Computed values

sodium arsenide (0001) (P6_3/mmc) with a potassium(111) (Im-3m) overlayer by r²SCAN+rVV10 (remark: this method failed a lab check: work of separation) → ideal work of separation 0.291 J m-2
copper aluminum ditelluride (110) (I-42d) with a TiRu(110) (Pm-3m) overlayer by r²SCAN+rVV10 (remark: this method failed a lab check: work of separation) → ideal work of separation 2.12 J m-2
tungsten trioxide (001) (P4/nmm) with a silicon(100) (Fd-3m) overlayer by r²SCAN+rVV10 → ideal work of separation 1.57 J m-2, minimum atom–atom distance between film and substrate 1.66 Å, interface dipole Δ -1.05 eV
P-4m2 CdZnTe2(001) [zincblende (100)] on I4/mmm Sr3Ti2O7(001) by r²SCAN+rVV10 → ideal work of separation 0.76 J m-2, minimum atom–atom distance between film and substrate 1.92 Å, interface dipole Δ 2.52 eV
titanium dioxide (110) (P4_2/mnm) with a lithium niobite (0001) (P6_3/mmc) overlayer by r²SCAN+rVV10 → ideal work of separation 1.08 J m-2, minimum atom–atom distance between film and substrate 1.91 Å, interface dipole Δ -3.37 eV
In(101) on Ru-ended RuSi(111) (caesium chloride structure) by r²SCAN+rVV10 → ideal work of separation 2.66 J m-2, adhesion work (no more than twice the surface energy of the metal) 1.03 J m-2, θc 0 degrees, interfacial separation 1.78 Å
ScAlCO(01-12) (R-3m) with a rubidium hexachlorostannate (100) (Fm-3m) overlayer by r²SCAN+rVV10 → ideal work of separation 0.18 J m-2, minimum atom–atom distance between film and substrate 2.35 Å, interface dipole Δ -0.62 eV
F-43m GaAs(100) on P63/mmc CuAlO2(10-10) by r²SCAN+rVV10 → ideal work of separation 0.60 J m-2, minimum atom–atom distance between film and substrate 2.03 Å, interface dipole Δ 0.63 eV
indium(101)/diamond-type carbon(110) by r²SCAN+rVV10 (remark: this method failed its lab check) → ideal work of separation 2.54 J m-2, adhesion work (no more than twice the surface energy of the metal) 1.03 J m-2, θc 0 degrees [lab value: In on C (graphite): work of adhesion = 0.105 J/m² (liquid metal, contact angle)]
RbSmO2(0001) (R-3m) with a hafnium oxide (101) (P4_2/nmc) overlayer by r²SCAN+rVV10 → ideal work of separation 0.26 J m-2, minimum atom–atom distance between film and substrate 3.23 Å, interface dipole Δ 0.73 eV
AlInAs2(100) (P-4m2) [zincblende (110)] with a lutetium stannate (110) (Fd-3m) overlayer by r²SCAN+rVV10 → ideal work of separation 1.05 J m-2, minimum atom–atom distance between film and substrate 1.74 Å, interface dipole Δ -0.66 eV
P42/nmc ZrO2(001) on Fm-3m BaS(100) by r²SCAN+rVV10 → ideal work of separation 0.764 J m-2, minimum atom–atom distance between film and substrate 2.47 Å, interface dipole Δ 1.75 eV